Task: estimate the r²SCAN with HSE06's shift result for a-Ge32As7Se61 (at.%) (remark: a learned potential made the glass).
Answer: refractive index (1550 nm) 2.652

Task: estimate the r²SCAN with HSE06's shift result for amorphous Sb33As19Te48 (remark: a learned potential made the glass).
Answer: refractive index (1550 nm) 5.040

Q: What does r²SCAN with HSE06's shift give for amorphous Ge30Si29As10Te31 (remark: a learned potential made the glass)?
A: The refractive index (1550 nm) is 4.250.

Q: What does r²SCAN with HSE06's shift give for a-Si26As21Se53 (at.%) (remark: a learned potential made the glass)?
A: The refractive index (1550 nm) is 2.369.

Task: estimate the r²SCAN with HSE06's shift result for a-Sn12Ge29Si9Te50 (at.%) (remark: a learned potential made the glass).
Answer: refractive index (1550 nm) 4.360

Q: What does r²SCAN with HSE06's shift give for amorphous Ge50As17Se24Te9 (remark: a learned potential made the glass)?
A: The refractive index (1550 nm) is 4.066.

Task: estimate the r²SCAN with HSE06's shift result for a-As5Sb31Te64 (at.%) (remark: a learned potential made the glass).
Answer: refractive index (1550 nm) 5.230

Q: What does r²SCAN with HSE06's shift give for a-Ge10Se76S14 (at.%) (remark: a learned potential made the glass)?
A: The refractive index (1550 nm) is 2.474.

Q: What does r²SCAN with HSE06's shift give for amorphous Ge16Te63Se21 (remark: a learned potential made the glass)?
A: The refractive index (1550 nm) is 4.054.

Q: What does r²SCAN with HSE06's shift give for a-Ge18Sb37Te45 (at.%) (remark: a learned potential made the glass)?
A: The refractive index (1550 nm) is 5.450.

Task: estimate the r²SCAN with HSE06's shift result for a-Ge21Si19Te60 (at.%) (remark: a learned potential made the glass).
Answer: refractive index (1550 nm) 3.689

Task: estimate the r²SCAN with HSE06's shift result for a-Ge38As23Te39 (at.%) (remark: a learned potential made the glass).
Answer: refractive index (1550 nm) 4.608